First-principles data

r2SCAN+rVV10 predicts that neptunium tribromide (space group P6_3/m) has an elastic constant C11 of 50.3 GPa, an elastic constant C12 of 19.3 GPa, an elastic constant C13 of 33.4 GPa, an elastic constant C33 of 62.4 GPa and an elastic constant C44 of 30.1 GPa.
r2SCAN+rVV10 predicts that paraelectric SbSI (space group Pnma) has an elastic constant C11 of 31.9 GPa, an elastic constant C12 of 10.6 GPa, an elastic constant C13 of 9.4 GPa, an elastic constant C22 of 64.8 GPa, an elastic constant C23 of 17.2 GPa and an elastic constant C33 of 33.6 GPa.
DFT-r2SCAN gives TiRhAu (space group Imm2) an elastic constant C44 of 85.9 GPa, an elastic constant C55 of 67.0 GPa and an elastic constant C66 of 105 GPa.
DFT-r2SCAN predicts that Hf5VN6 (space group C2/m) has an elastic constant C11 of 480 GPa, an elastic constant C12 of 149 GPa, an elastic constant C13 of 174 GPa, an elastic constant C22 of 478 GPa, an elastic constant C23 of 181 GPa and an elastic constant C33 of 446 GPa.
DFT-r2SCAN predicts that TiIn3 (space group I4/mmm) has an elastic constant C11 of 136 GPa, an elastic constant C12 of 76.1 GPa, an elastic constant C13 of 45.7 GPa, an elastic constant C33 of 140 GPa, an elastic constant C44 of 44.7 GPa and an elastic constant C66 of 72.0 GPa.
DFT-r2SCAN predicts that Nb4InC2S (space group P-6m2) has an elastic constant C11 of 305 GPa, an elastic constant C12 of 83.8 GPa, an elastic constant C13 of 138 GPa, an elastic constant C33 of 298 GPa and an elastic constant C44 of 119 GPa.